[r²SCAN] Zr6RuBi2 (space group P-62m): formation energy from the elements = -0.45 eV/atom
[PET-OMAD-S (machine-learned potential)] LaInGe (space group P63/mmc): formation energy from the elements = -0.53 eV/atom
[r²SCAN] TiTaAl2 (space group P4/mmm): formation energy from the elements = -0.37 eV/atom
[GGA-PBE] RuCo3Si8 (space group C2/m) (remark: doubtful: it includes the strain energy of another functional's geometry): formation energy from the elements = -0.39 eV/atom
[r²SCAN] PdCu2H2 (space group I-4m2): formation energy from the elements = 0.07 eV/atom
[r²SCAN] Sc3GaC (space group Pm-3m): formation energy from the elements = -0.79 eV/atom
[r²SCAN] SrVMnB6 (space group Imm2), no spin: formation energy from the elements = -0.42 eV/atom
[r²SCAN] NaMo2O4 (space group C2/m): formation energy from the elements = -2.05 eV/atom
[r²SCAN] L12 ZrIr3 (space group Pm-3m): formation energy from the elements = -0.80 eV/atom
[r²SCAN+rVV10] BePO2N (space group Cc): formation energy from the elements = -2.12 eV/atom
[r²SCAN+rVV10] Cs2CuFeCl6 (space group I4/mmm): formation energy from the elements = -1.60 eV/atom
[r²SCAN] titanite-type CaTiGeO5 (space group P21/c), no spin: formation energy from the elements = -2.86 eV/atom
[r²SCAN+SOC] HfMoWC2 (space group R3m) (remark: doubtful: it includes the strain energy of another functional's geometry): formation energy from the elements = -0.24 eV/atom
[r²SCAN] Y3Ga8 (space group P6/mmm), no spin: formation energy from the elements = -0.49 eV/atom
[r²SCAN] La4RuPb12 (space group Im-3m), no spin: formation energy from the elements = -0.40 eV/atom
[GGA-PBE] NiRh (space group I41/amd): formation energy from the elements = 0.05 eV/atom
[r²SCAN] HfZr2CN2 (space group P3m1): formation energy from the elements = -1.69 eV/atom
[r²SCAN] Hf5Zr4C (space group P63/mmc), no spin: formation energy from the elements = -0.17 eV/atom
[r²SCAN] Y2Sc3Pt2 (space group C2/c): formation energy from the elements = -0.85 eV/atom
[PET-OMAD-S (machine-learned potential)] V2MoB6 (space group R-3m): formation energy from the elements = -0.63 eV/atom
[HSE] β′-lithium nickel phosphate: formation energy from the elements = -2.21 eV/atom
[r²SCAN] NbTcB (space group Pmma): formation energy from the elements = -0.64 eV/atom
[r²SCAN+U+rVV10] ZnMnCl4 (space group Fdd2): formation energy from the elements = -1.45 eV/atom
[r²SCAN+rVV10] Li2Rh3B2 (space group Pbam): formation energy from the elements = -0.51 eV/atom